First-principles data

compound & space group & theory & remark & result \\
\hline
GaAgCa$_2$F$_8$ & Cmmm & DFT-r2SCAN & - & volume of the unit cell 351.4 Å³; number of atoms in the cell 24; volume per atom 14.64 Å³ \\
Ba4BN3H2 & R-3m & DFT-HSE06 & - & cell volume V (hexagonal axes) 689.1 Å³; number of formula units Z 3 \\
ordered Ga$_{0.25}$Al$_{0.75}$As & Amm2 & PBEsol+D3(BJ) & - & cell volume (16 atoms) 356.2 Å³; volume per atom 22.26 Å³ \\
KGeBr$_3$ (potassium germanium bromide) & P2$_1$3 & DFT-r2SCAN & - & unit cell volume 757.4 Å³; number of formula units Z 4 \\
AlScYN$_3$ & Imm2 & PET-OMat-S+D3(BJ) (machine-learned potential) & - & cell volume V 137.4 Å³; number of formula units Z 2 \\
Co$_3$Cs$_2$Se$_4$ & Ibam & r²SCAN+rVV10 & - & conventional cell volume 968.8 Å³; number of formula units Z 4; volume per atom 26.91 Å³ \\
Cu2Ti3TeP6O24 & R3 & PET-MAD-S 1.6+D3(BJ) (machine-learned potential) & - & volume of the conventional unit cell (hexagonal axes) 1361 Å³; number of atoms in the cell 108 \\
Zr$_2$InRbO$_6$ & I-42m & DFT (LDA) & - & volume of the unit cell 257.3 Å³; number of formula units Z 2; volume per atom 12.87 Å³ \\
Rb2CuTaTe4 & Fddd & r²SCAN+rVV10 & - & cell volume V 2309 Å³; number of atoms in the cell 64 \\
Fe$_5$Pb$_4$O$_{11}$ & I-4 & r²SCAN+U & - & cell volume V 615.2 Å³; number of atoms in the cell 40 \\
SnSiO4 & R3m & DFT-HSE06 & doubtful: the cells may differ in a second way, such as a distortion that only some of them made, so their differences needn't come from the stated change & cell volume (hexagonal axes) 1387 Å³; number of formula units Z 12 \\
ordered Cs$_{0.5}$Rb$_{0.5}$Br & P4/mmm & DFT (LDA) & - & unit-cell volume 161.4 Å³; number of atoms in the cell 4 \\